Computed values

wurtzite indium(III) phosphide by r²SCAN+rVV10 -> ratio of bulk modulus to shear modulus 2.11, longitudinal wave velocity 4.92 km/s, transverse sound velocity 2.65 km/s, mean sound speed 2.96 km/s, Debye temperature 299 K, κ<sub>min</sub> 0.66 W/mK; vs expt.: InP (F-43m): longitudinal speed of sound 5.16 km/s, transverse speed of sound 3.1 km/s; InP (zincblende, F-43m): Debye temperature 321 K (0 K)
ordered Sb<sub>2</sub>Se<sub>2.25</sub>S<sub>0.75</sub> (space group P-1, no. 2) by r²SCAN+rVV10 -> ratio of bulk modulus to shear modulus 1.89, longitudinal wave velocity 2.87 km/s, transverse sound velocity 1.60 km/s, mean sound speed 1.78 km/s, Debye temperature 176 K, κ<sub>min</sub> 0.37 W/mK